Simulation summary

compound; symmetry; theory; result
Li2ZrTeO6; R3, No. 146; r2SCAN meta-GGA; "electron Frohlich coupling 2.43; electron polaron binding 193 meV; electron polaron mass 1.3 m_e; hole Frohlich coupling 5.55; mean longitudinal polar phonon 77 meV"
cubic AlSb; -; r²SCAN+rVV10 and r²SCAN; "electron Frohlich coupling 0.120; electron polaron binding 5.0 meV; electron polaron mass 0.33 m_e; hole Frohlich coupling 0.131; hole polaron binding 5.5 meV; hole polaron mass 0.41 m_e"